Crystal	Space group	Theory	Result
cubic Ge1 Sc2 Se4	Fd3̄m	r²SCAN+rVV10	volume of the unit cell 1425 Å³; number of atoms in the cell 56
rhombohedral As2 Ga5 P1 Sb2	R3m	r²SCAN+D4	unit cell volume (hexagonal axes) 729.3 Å³; number of formula units Z 3
TiGaSi	Cmcm	PET-OMat-S (machine-learned potential)	unit cell volume (12 atoms) 182.4 Å³
monoclinic O2 Sn1 Zn1	Pm	DFT-PBEsol	volume of the unit cell 59.53 Å³; number of atoms in the cell 4
Ti5Co4Al	P4/mmm	PET-OMat-S (machine-learned potential)	unit-cell volume (10 atoms) 138.6 Å³; volume per atom 13.86 Å³
rhombohedral Al1 Ga1 N2	R3̄m	DFT (LDA)	cell volume V (hexagonal axes) 104.0 Å³; number of formula units Z 3
orthorhombic manganese phosphide	Cmcm	DFT-PBEsol	cell volume (8 atoms) 89.08 Å³
monoclinic Cs2 I1 N1 Rb2	Pm	DFT-PBEsol	unit cell volume 632.9 Å³; number of formula units Z 2; volume per atom 52.74 Å³
tetragonal B3 N2 P1	I4̄m2	GFN1-xTB (tight binding)	unit cell volume (Z = 2) 93.57 Å³; volume per atom 7.797 Å³
orthorhombic Fe2 Mn1	Cmcm	DFT-r2SCAN	volume of the conventional unit cell (12 atoms) 156.8 Å³
Pa3PbB	Pm-3m	r²SCAN+rVV10	unit cell volume (Z = 1) 116.4 Å³; volume per atom 23.28 Å³
trigonal zinc nitride	P3̄m1	DFT (LDA)	conventional cell volume (5 atoms) 52.04 Å³; volume per atom 10.41 Å³
Zr4O5N2	C2/c	DFT-r2SCAN	unit-cell volume (44 atoms) 545.2 Å³
monoclinic H2 Li1 P3	Cc	HSEsol	volume of the unit cell 1181 Å³; number of atoms in the cell 72
Hg4Zn2S3Se3	P3m1	HISS	volume of the conventional unit cell 300.5 Å³; number of atoms in the cell 12; volume per atom 25.04 Å³
Sc2RhIr	Fm-3m	DFT-r2SCAN	conventional cell volume (16 atoms) 265.4 Å³
monoclinic Au2 Ga1 La1 O4	C2/m	DFT-r2SCAN	conventional cell volume (Z = 2) 249.9 Å³
cubic Ga1 Hf1 Ni1 Pd1	F4̄3m	DFT-PBEsol	volume of the conventional unit cell 237.2 Å³; number of atoms in the cell 16
orthorhombic Cl6 K1 Rb1 Sr2	Cmmm	PET-MAD-S 1.6 (machine-learned potential)	volume of the unit cell 673.5 Å³; number of formula units Z 2; volume per atom 33.68 Å³
KBi2O2F3	P4/nmm	DFT-r2SCAN	cell volume V (Z = 2) 250.4 Å³; volume per atom 15.65 Å³
I-gold(I) bromide	I4₁/amd	PET-OMat-S+D3(BJ) (machine-learned potential)	unit-cell volume 451.3 Å³; number of formula units Z 8
tetragonal Mn1 Si1 Te4 Tl2	I4̄2m	DFT-r2SCAN	unit-cell volume (16 atoms) 511.3 Å³; volume per atom 31.96 Å³
Ge2SeS	P4/mmm	DFT-PBE	cell volume V 85.40 Å³; number of atoms in the cell 4
perovskite barium zirconium sulfide	Pnma	DFT-r2SCAN	volume of the unit cell (Z = 4) 502.8 Å³
Co3Pt2Si5	C2/m	MACE-MPA-0 (machine-learned potential)	volume of the conventional unit cell (20 atoms) 254.7 Å³; volume per atom 12.73 Å³
rhombohedral Cd3 Hg1 Se4	R3m	PET-OMat-S (machine-learned potential)	cell volume (hexagonal axes, 24 atoms) 723.0 Å³
orthorhombic Cu1 Ge1 S3 Y1	Cmcm	DFT-HSE06	unit cell volume (24 atoms) 478.3 Å³
trigonal Co2 Ni1 Sn6	P3̄m1	DFT-PBE	unit cell volume 181.9 Å³; number of formula units Z 1
Gd2MnFeO6	P21/c	r²SCAN+U+rVV10	cell volume 228.8 Å³; number of formula units Z 2
monoclinic Bi3 Sb1 Te6	P2₁/m	r²SCAN+rVV10	volume of the unit cell 714.4 Å³; number of formula units Z 2
tetragonal Au4 La1 Sn4 Sr1	P4mm	DFT-r2SCAN	cell volume (10 atoms) 248.6 Å³
monoclinic iron(II) fluoride	Cm	DFT-PBE	unit cell volume (24 atoms) 331.0 Å³; volume per atom 13.79 Å³